DFT results

CdHfPd<sub>2</sub> (Fm-3m)
functional: SevenNet-0 (machine-learned potential)
elastic constant C11: 127.9 GPa
elastic constant C12: 138.9 GPa
elastic constant C44: 42.70 GPa

YPd<sub>3</sub>Al<sub>2</sub> (P6<sub>3</sub>/mmc)
functional: DFT (r2SCAN)
absorption of a small sphere in water (400 to 700 nm): 28 μm²/μm³
absorption of a small sphere in water (700 to 1350 nm): 5.5 μm²/μm³

Ni<sub>2</sub>CuAu (I-4m2)
functional: DFT (r2SCAN)
site moments (Au): 0.05 μB

half-Heusler MgAgSb, (110) slab
functional: DFT (r2SCAN)
surface ionization energy: 4.10 eV

orthorhombic Sb<sub>2</sub>S<sub>3</sub>, missing antimony atom, site 4c at 0.03 0.25 0.17
functional: hybrid DFT (HSE06)
remark: further charges may be stable
transition level above valence band (+3/+1): 0.18 eV
transition level below conduction band (+3/+1): 1.65 eV
transition level above valence band (+1/-3): 0.89 eV
transition level below conduction band (+1/-3): 0.95 eV

BaCu2Al (R-3m)
functional: vdW-DF2
remark: without LO-TO splitting
highest zone-center phonon frequency: 276 cm⁻¹

BaBi<sub>2</sub>S<sub>4</sub> (R-3m)
functional: hybrid DFT (HSE06)
computed band gap: 1.66 eV

Na<sub>2</sub>ThAu<sub>2</sub>Se<sub>4</sub> (C2/m)
functional: r2SCAN+SOC
remark: doubtful: the gap is so narrow that the bands may be inverted
mean electron effective mass: 0.16 electron masses

Hf<sub>3</sub>Se<sub>2</sub> (I4/mmm)
functional: DFT (r2SCAN)
electron phonon coupling lambda: 0.28
three lowest branches share of lambda: 55 %
superconducting temperature: 0.00 K
superconducting temperature anisotropic: 0.00 K
Sommerfeld coefficient with phonon enhancement: 4.4 mJ/(K² mol of formula units)
states of both spins at Fermi level: 0.29 per eV per atom

tetragonal LiBO<sub>2</sub>
functional: DFT (r2SCAN)
bulk modulus: 172 GPa

RhSnAs (P21/c)
functional: DFT (r2SCAN)
nearest neighbours (Rh–As): 2.40 Å
nearest neighbours (Rh–Sn): 2.69 Å

TaO(AsO<sub>4</sub>) (P4/n), free carriers (electrons)
functional: HSE06 + SOC
highest power factor over relaxation time (300 K): 6.5 ×10¹⁰ W/(m K² s)
highest power factor over relaxation time (600 K): 22 ×10¹⁰ W/(m K² s)
highest power factor over relaxation time (900 K): 40 ×10¹⁰ W/(m K² s)

InGa<sub>2</sub>P<sub>3</sub> (Cmc2<sub>1</sub>), +2.4% biaxial strain in the (100) plane, other dimensions held
functional: mBJ
computed smallest direct gap: 1.792 eV

Cs2GdTmS4 (P-3m1)
functional: r2SCAN+rVV10
electron mass (in the ab plane): 0.54 m_e
electron mass (along c): 0.61 m_e

hübnerite (WMnO₄)
functional: PBEsol+U
net magnetic moment: 0.83 μB per atom

CrC6O6 (Pnma)
functional: DFT (r2SCAN)
formation energy: -0.77 eV per atom